{"formula": "lithium cadmium nitride Li₄CdN₂", "sg": "R3̄m, No. 166", "xc": "r²SCAN", "volume of the conventional unit cell (hexagonal axes, Z = 3) [Å³]": 229.9}
{"formula": "cadmium beryllium oxide Cd₂BeO₃", "sg": "Cmc2₁, No. 36", "xc": "HSE", "volume of the conventional unit cell [Å³]": 289.4, "number of atoms in the cell": 24}
{"formula": "copper gold fluoride CuAuF₅", "sg": "C2/c, No. 15", "xc": "r2SCAN+rVV10", "volume of the conventional unit cell (28 atoms) [Å³]": 364.3}
{"formula": "Ag₂CuAsS₄", "sg": "C2, No. 5", "xc": "PET-MAD-S 1.6 (machine-learned potential)", "volume of the conventional unit cell [Å³]": 336.8, "number of formula units Z": 2}
{"formula": "lanthanum silver oxide LaAg₇O₁₂", "sg": "Im3̄, No. 204", "xc": "MACE-MPA-0 (machine-learned potential)", "volume of the conventional unit cell [Å³]": 506.4, "number of formula units Z": 2}
{"formula": "cesium silver gold telluride Cs₂AgAuTe₂", "sg": "P6̄m2, No. 187", "xc": "optB88-vdW", "volume of the conventional unit cell (Z = 1) [Å³]": 228.9}
{"formula": "ZnSiSb₂", "sg": "P4/mmm, No. 123", "xc": "SevenNet-0 (machine-learned potential)", "remark": "doubtful: it relaxed to a cell whose proportions differ from the given one's by over 8%", "volume of the conventional unit cell [Å³]": 86.92, "number of formula units Z": 1}
{"formula": "lithium nickel aluminum fluoride LiNiAlF₆", "sg": "P4₂nm, No. 102", "xc": "r2SCAN+U", "volume of the conventional unit cell (Z = 2) [Å³]": 181.3}
{"formula": "Sb2SO6", "sg": "C2/c", "xc": "LDA", "remark": "doubtful: it relaxed to a cell whose proportions differ from the given one's by over 8%", "volume of the conventional unit cell [Å³]": 457.3, "number of atoms in the cell": 36, "volume per atom [Å³]": 12.70}
{"formula": "V-Ru-In compound V₂Ru₃In", "sg": "P4/mmm, No. 123", "xc": "HSE", "volume of the conventional unit cell [Å³]": 86.56, "number of formula units Z": 1}
{"formula": "barium silver germanide BaAg₂Ge₃", "sg": "P6/mmm, No. 191", "xc": "GGA-PBEsol", "volume of the conventional unit cell [Å³]": 129.6, "number of atoms in the cell": 6}
{"formula": "Hf-Al-Mn compound HfAl₂Mn₃", "sg": "P4/mmm, No. 123", "xc": "HISS", "volume of the conventional unit cell (6 atoms) [Å³]": 102.5}
{"formula": "calcium aluminum antimonide Ca₃AlSb₃", "sg": "Pnma, No. 62", "xc": "r2SCAN+rVV10", "volume of the conventional unit cell [Å³]": 820.1, "number of atoms in the cell": 28}
{"formula": "monoclinic BaCO3", "sg": "P21/m", "xc": "r2SCAN+rVV10", "volume of the conventional unit cell [Å³]": 152.6, "number of formula units Z": 2}
{"formula": "Co2PdNi3As3", "sg": "Amm2", "xc": "AM05", "volume of the conventional unit cell [Å³]": 219.6, "number of formula units Z": 2, "volume per atom [Å³]": 12.20}
{"formula": "fcc Er", "xc": "MACE-MPA-0 (machine-learned potential)", "volume of the conventional unit cell (4 atoms) [Å³]": 122.7}
{"formula": "trirutile Ta₂CoO₆", "xc": "GGA-PBE", "volume of the conventional unit cell (Z = 2) [Å³]": 210.4}
{"formula": "LaAu₃GeAl", "sg": "P2/m, No. 10", "xc": "GGA-PBE", "volume of the conventional unit cell (Z = 1) [Å³]": 124.0, "volume per atom [Å³]": 20.66}
{"formula": "holmium scandium oxide Ho₄Sc₂O₉", "sg": "C2/m, No. 12", "xc": "r²SCAN", "volume of the conventional unit cell (30 atoms) [Å³]": 380.4}
{"formula": "CuPt-ordered GaInP₂", "xc": "PET-OMAD-S (machine-learned potential)", "volume of the conventional unit cell (hexagonal axes) [Å³]": 273.0, "number of atoms in the cell": 12}
{"formula": "2H delafossite InCuO₂", "xc": "GGA-PBE", "volume of the conventional unit cell (Z = 2) [Å³]": 113.8, "volume per atom [Å³]": 14.23}
{"formula": "MoNi", "sg": "Cmcm", "xc": "r²SCAN", "volume of the conventional unit cell [Å³]": 103.2, "number of atoms in the cell": 8}
{"formula": "lanthanum titanium ruthenium oxide La₂TiRuO₆", "sg": "P4/mmm, No. 123", "xc": "SevenNet-l3i5 (machine-learned potential)", "volume of the conventional unit cell (Z = 1) [Å³]": 126.3}
{"formula": "Cs5Rb2OCl", "sg": "Cmc21", "xc": "r2SCAN+rVV10", "volume of the conventional unit cell (Z = 4) [Å³]": 2512, "volume per atom [Å³]": 69.79}